| formula | space group | functional | remark | result | measured |
|---|---|---|---|---|---|
| KCoCrF6 | P-1 | r²SCAN+U | - | E above hull 24 meV/atom; volumetric mass density 3.19 g/cm^3 | - |
| VNaCs2H6 | P-3m1 | r2SCAN | - | E above hull 55 meV/atom; E_coh per atom 2.34 eV per atom; volumetric mass density 2.84 g/cm^3 | - |
| PuTlH2Br8 | P-1 | r²SCAN+rVV10 | - | E above hull 70 meV/atom; E_coh per atom 2.74 eV per atom; volumetric mass density 4.83 g/cm^3; ΔHf (incl. SOC) -0.868 eV per atom | - |
| YbIF | P-62m | r²SCAN+rVV10 | - | E above hull 319 meV/atom; E_coh per atom 4.16 eV per atom; volumetric mass density 5.42 g/cm^3; ΔHf (incl. SOC) -2.589 eV per atom | - |
| VCs2O4H | Cmc21 | r2SCAN | - | E above hull 69 meV/atom; E_coh per atom 4.61 eV per atom; volumetric mass density 3.68 g/cm^3 | - |
| RbLiCu2Cl4 | I222 | r²SCAN+rVV10 | - | E above hull 41 meV/atom; E_coh per atom 3.39 eV per atom; volumetric mass density 3.10 g/cm^3 | - |
| BaAu2S4O16 | C2/m | r2SCAN | - | E above hull 0.0 meV/atom; E_coh per atom 4.25 eV per atom; volumetric mass density 4.01 g/cm^3; ΔHf (incl. SOC) -1.376 eV per atom | - |
| Sn2CrInCl8 | P-1 | r²SCAN+U+rVV10 | - | E above hull 49 meV/atom; volumetric mass density 3.62 g/cm^3; ΔHf (incl. SOC) -1.169 eV per atom | - |
| PdN4H12I8 | P21/m | r²SCAN+rVV10 | - | E above hull 58 meV/atom; E_coh per atom 2.87 eV per atom; volumetric mass density 4.01 g/cm^3; ΔHf (incl. SOC) -0.340 eV per atom | - |
| Lu3Y13O24 | P1 | r2SCAN | - | E above hull 2 meV/atom; E_coh per atom 7.24 eV per atom; volumetric mass density 5.82 g/cm^3 | - |
| HfTl2Si3O9 | P63/m | r2SCAN | - | E above hull 0.0 meV/atom; E_coh per atom 6.13 eV per atom; volumetric mass density 6.24 g/cm^3; ΔHf (incl. SOC) -2.767 eV per atom | - |
| SnLi2Cl6 | P-31m | r²SCAN+rVV10 | - | E above hull 0.0 meV/atom; E_coh per atom 3.27 eV per atom; volumetric mass density 2.85 g/cm^3; ΔHf (incl. SOC) -1.647 eV per atom | - |
| potassium astatide | Fm-3m | r²SCAN+rVV10 | - | E above hull 0.0 meV/atom; volumetric mass density 4.47 g/cm^3; ΔHf (incl. SOC) -1.375 eV per atom | - |
| In2CdSe2S2 | C2 | r²SCAN+rVV10 | - | E above hull 32 meV/atom; E_coh per atom 3.33 eV per atom; volumetric mass density 4.95 g/cm^3 | - |
| Ga2HgCsBr8 | R-3 | r²SCAN+rVV10 | - | E above hull 73 meV/atom; E_coh per atom 2.65 eV per atom; volumetric mass density 4.62 g/cm^3; ΔHf (incl. SOC) -1.026 eV per atom | - |
| Rb2EuMgBi2 | P-4m2 | r²SCAN+rVV10 | - | E above hull 6 meV/atom; E_coh per atom 2.54 eV per atom; volumetric mass density 5.32 g/cm^3; ΔHf (incl. SOC) -0.707 eV per atom | - |
| AcSmRb2Se4 | P2/m | r²SCAN+rVV10 | 4f levels left out | E above hull 13 meV/atom; volumetric mass density 5.33 g/cm^3 | - |
| AuMgSr2 | R3m | r2SCAN | - | E above hull 63 meV/atom; E_coh per atom 2.60 eV per atom; volumetric mass density 4.39 g/cm^3; ΔHf (incl. SOC) -0.431 eV per atom | - |
| C34H24N6O10Zn2 | P-1 | r²SCAN+rVV10 | - | E above hull 199 meV/atom; E_coh per atom 5.29 eV per atom; volumetric mass density 1.79 g/cm^3 | - |
| V2NpNa3S6 | C2/m | r2SCAN | - | E above hull 0.0 meV/atom; E_coh per atom 4.44 eV per atom; volumetric mass density 4.20 g/cm^3; ΔHf (incl. SOC) -1.544 eV per atom | - |
| Cs3Ag2CuF9 | C2/m | r²SCAN+U | - | E above hull 19 meV/atom; volumetric mass density 5.65 g/cm^3 | - |
| HSCl7 | P-1 | r²SCAN+rVV10 | - | E above hull 16 meV/atom; E_coh per atom 1.99 eV per atom; volumetric mass density 1.97 g/cm^3 | - |
| PdNa2O2 | Immm | r2SCAN | - | E above hull 0.0 meV/atom; E_coh per atom 3.62 eV per atom; volumetric mass density 4.55 g/cm^3 | PdNa2O2 (orthorhombic): density = 4.6 g/cm³ (X-ray density, X-ray diffraction) |
| LAO | Cmcm | r2SCAN | - | E above hull 50 meV/atom; E_coh per atom 6.78 eV per atom; volumetric mass density 4.80 g/cm^3 | LaAlO3 (rhombohedral perovskite, R-3c): density = 6.51 g/cm³ |